Calculations on Zn2Zr4S in C2/m with DFT-r2SCAN yield a bulk modulus of 117 GPa. Calculations on scandium at the zirconium position in ZrO2 in P42/nmc with DFT-HSE06 yield a charge-state transition level (+/-) referenced to the VBM of 1.50 eV and a charge-state transition level (+/-) under the CBM of 4.22 eV. With DFT (LDA), we obtain for Ni12In3Sn in P4/mmm a computed electronic band gap of 0.00 eV. With r²SCAN+rVV10 with HSE06 band edges, we obtain for hydrogen at an interstitial site in stannite-type HgCu2SiTe4 (under the most favorable growth conditions for the defect) a defect formation energy at the valence band maximum (q = +1) of 1.35 eV and a defect formation energy at the valence band maximum (q = -1) of 2.16 eV. Calculations on chlorine at the oxygen position in WBaTeO5F2 in P21/c (4e site (0.27, 0.74, 0.77)) with r²SCAN with HSE06 band edges yield a zero-phonon line for hole capture in charge state 0 of 2.97 eV, a Franck-Condon shift dFC for capture of a hole by a center of charge 0 of 0.97 eV, an avg. phonon energy (h⁺ capture at q = 0) of 72 meV, a S (Huang–Rhys, lower bound) for h⁺ capture at q = 0 of 13.4, a ΔEb (classical, nonradiative hole capture, q = 0) of 1.04 eV and a photoluminescence peak energy for radiative recombination of a valence-band hole with the defect in charge state 0 of 2.00 eV. Calculations on AgGaCr4S8 in F-43m with DFT-r2SCAN yield a nearest-neighbour bond length d(Ga–S) of 2.32 Å, a nearest-neighbour bond length d(Cr–S) of 2.35 Å and a nearest-neighbour bond length d(Ag–S) of 2.43 Å. With DFT-r2SCAN, we obtain for Rh3Ca2As2 in C2/m a free-carrier plasma frequency of 3.23 eV, a root mean square (RMS) electron velocity on the Fermi surface of 3.48 ×10⁵ m/s, a product of resistivity and mean free path of 18.9 ×10⁻¹⁶ Ω m², a ħω_p,min of 1.98 eV, a largest intraband plasma frequency of 4.04 eV and a product of bulk resistivity and mean free path (ρ0λ) along the optimal axis of 12.6 ×10⁻¹⁶ Ω m². With DFT-r2SCAN, we obtain for Ag2CoRb3H9 in R-3m a magnetisation μ0M of 0.053 T and an electron spin polarisation at εF of -48 %. With DFT-r2SCAN, we obtain for a (101) slab of GaPtY in Pnma (outermost layer YPt, subsurface Y) a mean tensile surface stress (τ11 + τ22)/2 of 0.9 N/m. With vdW-DF-cx, we obtain for Au2Tm in I4/mmm a ΔEf of -0.93 eV atom⁻¹. With DFT-r2SCAN, we obtain for CaPbN2 in I-42d a lowest zone-centre optic mode frequency (negative when imaginary) of 124.7 1/cm. Calculations on a (001) slab of C22H18CuLu2N2O18 in P-1 (outermost layer H (out of HO), subsurface O (out of HO) and CO, from the bulk band edges) with DFT-HSE06 yield a surface ionization energy of 7.66 eV. With DFT-HSE06, we obtain for Co3Si in P63/mmc (+1.5% [1-100] uniaxial strain) an electronic density of states near the Fermi level (within about 0.2 eV) of 0.481 states/eV per atom, a strain energy per atom of 2.783 meV per atom and a uniaxial normal stress (compression negative) of 5.873 GPa. With r²SCAN+rVV10, we obtain for MoNbGaO7 in P-1 a calculated density of 5.54 g/cm³, a decomposition energy (negative if stable) of 26 meV per atom and a cohesive energy per atom of 5.96 eV atom⁻¹. With r²SCAN+rVV10 with HSE06 band edges, we obtain for a cubic lead sulfide (100)/tetragonal BaZrN2(001) junction a hole barrier from PbS into BaZrN2 of 0.97 eV. Calculations on P on S's site in 3R-WS2 in R3m (site 3a at 0 0 0.42, in the growth that favours it most) with r²SCAN+rVV10 with HSE06 band edges yield a formation energy ΔEf with the Fermi level at the center of the bandgap of 0.43 eV. Calculations on a dilute P solute in MnCoGe in P3m1 with DFT-r2SCAN (remark: it replaces Ge) yield an enthalpy of dissolution per solute atom at saturation of 0.30 eV and a volume change of -4.7 Å³ per solute atom. Calculations on IrPd8Pt2 in C2/m with DFT-r2SCAN yield a density of states at the Fermi energy including spin-orbit interaction of 1.43 per eV per atom. With DFT-r2SCAN, we obtain for VBa4N4 in P-1 an elastic constant C24 of -15.4 GPa, an elastic constant C25 of -5.0 GPa, an elastic constant C26 of -0.8 GPa, an elastic constant C34 of -6.7 GPa, an elastic constant C35 of -4.2 GPa and an elastic constant C36 of -5.7 GPa. With DFT-r2SCAN, we obtain for a (100) slab of As2TeSe2 in C2/m a surface ionization energy of 5.09 eV. With DFT-r2SCAN, we obtain for SrSnO3 in C2/c a ΔEf of -2.37 eV atom⁻¹. Calculations on InAsSe in Pnma with r²SCAN+rVV10 yield a net magnetization of 0.00 μB per atom. With DFT-r2SCAN, we obtain for MgZrZn2 in P4/mmm a reflectivity at 450 nm of 40 %, a reflectivity at 550 nm of 49 %, a reflectivity at 633 nm of 51 % and a reflectivity at 650 nm of 52 %. With DFT-r2SCAN, we obtain for SnPdGe in F-43m a volume-normalised absorption cross-section of a small spherical particle in water over 400–700 nm of 15 μm²/μm³ and a volume-normalised absorption cross-section of a small spherical particle in water over 700–1350 nm of 4.8 μm²/μm³. Calculations on LaPt2B in P6222 with DFT-r2SCAN yield a net magnetization of 0.00 μB per atom. Calculations on NpSc3Rb3S8 in R-3m with r²SCAN+rVV10 yield a DOS effective mass md* of the conduction band of 6.3 m0, an effective density of states in the conduction band at 300 K of 4e+20 cm⁻³, an energy difference from the first conduction band to the next with the same spin of 0.05 eV, a mh* of 8.5 m0, a density of states effective mass of holes of 5.0 m0 and an effective density of states in the valence band at 300 K of 2.8e+20 cm⁻³. With DFT-r2SCAN, we obtain for HfTiGe2O8 in I-4 (at 4 GPa) a volume change of -1.709 %. With DFT-r2SCAN, we obtain for Hf2InN in R3m a ΔEf of -1.12 eV atom⁻¹. Calculations on CuAgSr2Se2F2 in P-4m2 with r²SCAN+SOC yield a Seebeck coefficient S of the undoped material at 900 K of -536 μV K⁻¹. Calculations on Pt2Pd3Ta2 in C2/m with DFT-r2SCAN yield an EFG Vzz (Ta) of -5.28 ×10²¹ V/m², a size of the Ta NMR quadrupolar coupling CQ of 404 MHz and a highest zero-field quadrupole resonance frequency of the Ta nuclei of 86.3 MHz. With dielectric-dependent PBE0, we obtain for amorphous Al0.6Ta0.4O1.9 on Ge (remark: a learned potential made the glass; this method failed its lab check) a computed electronic band gap of the insulating layer of 6.488 eV. With r²SCAN+rVV10, we obtain for NpAgBa2Se5 in Cmc21 a ⟨q_Bader⟩(Ag) of 0.23 e, a ⟨q_Bader⟩(Ba) of 1.44 e, a ⟨q_Bader⟩(Np) of 1.85 e and a ⟨q_Bader⟩(Se) of -0.99 e.